Simulation summary

When C4H6CuN6Na2O4 (space group P2/c) is calculated with r2SCAN+rVV10, the elastic constant (C44) is 11.9 GPa, the elastic constant (C55) is 13.6 GPa, the elastic constant (C66) is 9.5 GPa, the elastic constant (C15) is -4.3 GPa, the elastic constant (C25) is 3.3 GPa and the elastic constant (C35) is -4.7 GPa.
When LaPuS4Th2 (space group P2/m) is calculated with r2SCAN meta-GGA, the formation energy is -2.2 eV per atom.
When the O5SiSr3 (112) surface (space group I4/mcm) (terminated by a half-occupied layer of Sr, with O beneath) is calculated with r2SCAN meta-GGA, the tensile surface stress averaged over directions is -0.1 N/m.
We ran r2SCAN shifted to the HSE06 gap on Cr2MgS8V2 (space group Imm2) and found that its refractive index at long wavelengths is 3.37, its electronic permittivity is 11.3, its refractive index at 589 nm is 3.20, its birefringence at long wavelengths is 0.428, its birefringence at 589 nm is 0.272 and its onset of direct absorption at 1 per μm is 0.79 eV.
When Ag6MnSe4 (space group I-42m) is calculated with r2SCAN meta-GGA, the mean Bader charge (Ag) is 0.30 e, the mean Bader charge (Mn) is 1.08 e and the mean Bader charge (Se) is -0.71 e.
When CaLaPt2Zn2 (space group P-3m1) is calculated with r2SCAN meta-GGA, the interband ε2 (3 eV) is 10 and the interband ε2 (5 eV) is 5.1.
We ran r2SCAN meta-GGA on Cu2Ni2Zn7 (space group Imm2) and found that its width of hyperbolic range is 0.00 eV and its mean interband ε2 from 800 to 2500 nm is 35.
When F6NiTl2 (space group P4_2/mmc) is calculated with HSE06 hybrid DFT, the volume is 16 Å³ per atom.